Computed values

Task: estimate the DFT (r2SCAN) result for the Sc-Pt-Au compound Sc$_{4}$Pt$_{3}$Au (R$\bar{3}$m, No. 166).
Answer: energy above the ground-state hull 13 meV atom⁻¹, cohesive energy 5.76 eV atom⁻¹, electronic density of states at the Fermi level N(E$_{F}$) 0.52 per eV per atom, band value of the electronic specific heat coefficient 9.76 mJ/(mol K²), ρ$_{calc}$ 11.02 g/cm³ and ΔE$_{f}$ with SOC -1.180 eV atom⁻¹

Q: What does DFT (r2SCAN) give for luzonite (Cu$_{3}$AsS$_{4}$)?
A: The heat capacity C$_{v}$ at 50 K is 53.6 J/(mol K), the heat capacity C$_{v}$ at 100 K is 110.4 J/(mol K), the heat capacity C$_{v}$ at 200 K is 164.8 J/(mol K), the heat capacity C$_{v}$ at 298 K is 182.4 J/(mol K), the heat capacity C$_{v}$ at 600 K is 195.2 J/(mol K) and the heat capacity C$_{v}$ at 1000 K is 197.6 J/(mol K).
As measured, Cu3AsS4 (phase not stated) has a heat capacity of 201 J/(mol K) (298 K).

Task: estimate the DFT (r2SCAN) result for the calcium vanadium nitride Ca$_{6}$VN$_{5}$ (P6$_{3}$/mcm, No. 193).
Answer: vib. entropy (50 K) 16 J/(mol K), vib. entropy (100 K) 66 J/(mol K), vib. entropy (200 K) 181 J/(mol K), vib. entropy (298 K) 272 J/(mol K), vib. entropy (600 K) 461 J/(mol K) and vib. entropy (1000 K) 608 J/(mol K)

Q: What does DFT-PBEsol give for BeCdSeTe (I212121)?
A: The lowest Γ-point phonon frequency excluding acoustic modes (imaginary reported as negative) is 50.65 1/cm, the linear CTE α$_{avg}$ (300 K) is 6.851 ×10⁻⁶ K⁻¹, the Grüneisen constant γ at 300 K is 0.753, the Cp (300 K) is 90.08 J/(mol K) and the entropy at 298.15 K is 139.76 J/(mol K).

Task: estimate the DFT (r2SCAN) result for HfZr2NbO (P4/mmm).
Answer: energy above the ground-state hull 93 meV atom⁻¹, cohesive energy 6.51 eV atom⁻¹, electronic density of states at the Fermi level N(E$_{F}$) 0.55 per eV per atom, band value of the electronic specific heat coefficient 6.50 mJ/(mol K²), ρ$_{calc}$ 8.72 g/cm³ and ΔE$_{f}$ with SOC -1.110 eV atom⁻¹

Q: What does DFT (r2SCAN) give for the Ta-Ni-Zn compound TaNiZn (Pmma, No. 51)?
A: The energy above the ground-state hull is 70 meV atom⁻¹, the cohesive energy is 4.86 eV atom⁻¹, the electronic density of states at the Fermi level N(E$_{F}$) is 0.44 per eV per atom, the band value of the electronic specific heat coefficient is 3.09 mJ/(mol K²), the ρ$_{calc}$ is 12.17 g/cm³ and the ΔE$_{f}$ with SOC is -0.170 eV atom⁻¹.

Q: What does DFT (r2SCAN) give for the Hf-Mo-Mn compound Hf$_{2}$MoMn$_{3}$ (R$\bar{3}$m, No. 166)?
A: The energy above the ground-state hull is 65 meV atom⁻¹, the cohesive energy is 4.79 eV atom⁻¹, the electronic density of states at the Fermi level N(E$_{F}$) is 0.51 per eV per atom, the band value of the electronic specific heat coefficient is 7.14 mJ/(mol K²), the ρ$_{calc}$ is 10.99 g/cm³ and the ΔE$_{f}$ with SOC is -0.125 eV atom⁻¹.

Q: What does r²SCAN+rVV10, harmonic, at constant volume give for Ga$_{4}$Sb$_{3}$As (P$\bar{4}$3m, No. 215)?
A: The harmonic phonon specific heat C$_{ph}$ at 298 K using the r2SCAN functional is 188.8 J/(mol K).

Q: What does DFT-PBEsol give for the Rh-Ga compound Rh$_{2}$Ga$_{9}$ (Pc, No. 7)?
A: The superconducting gap Δ is 0.16 meV, the relative width of the superconducting gap distribution is 42 %, the London magnetic penetration depth is 78 nm, the ξ is 430 nm, the phonon-enhanced Sommerfeld coefficient is 9.5 mJ/(K² mol of formula units) and the spin-summed density of states at the Fermi energy is 0.24 per eV per atom.
When Rh2Ga9 (Pc) is measured, the Sommerfeld coefficient is 7.6 mJ/(mol K²) (Rh2Ga9 type).

Q: What does DFT (r2SCAN) give for AgRhNpO6 (P-31c)?
A: The energy above the ground-state hull is 61 meV atom⁻¹, the cohesive energy is 4.92 eV atom⁻¹, the electronic density of states at the Fermi level N(E$_{F}$) is 0.39 per eV per atom, the band value of the electronic specific heat coefficient is 8.19 mJ/(mol K²), the ρ$_{calc}$ is 7.92 g/cm³ and the ΔE$_{f}$ with SOC is -1.654 eV atom⁻¹.

Q: What does DFT (r2SCAN) give for GaCr3N2 (Cmcm)?
A: The energy above the ground-state hull is 22 meV atom⁻¹, the cohesive energy is 4.41 eV atom⁻¹, the electronic density of states at the Fermi level N(E$_{F}$) is 0.33 per eV per atom, the band value of the electronic specific heat coefficient is 4.68 mJ/(mol K²) and the ρ$_{calc}$ is 6.52 g/cm³.

Q: What does DFT (r2SCAN) give for the Y-Zn-Al compound Y$_{4}$ZnAl (P4/mmm, No. 123)?
A: The energy above the ground-state hull is 37 meV atom⁻¹, the cohesive energy is 3.86 eV atom⁻¹, the electronic density of states at the Fermi level N(E$_{F}$) is 0.57 per eV per atom, the band value of the electronic specific heat coefficient is 8.04 mJ/(mol K²) and the ρ$_{calc}$ is 4.64 g/cm³.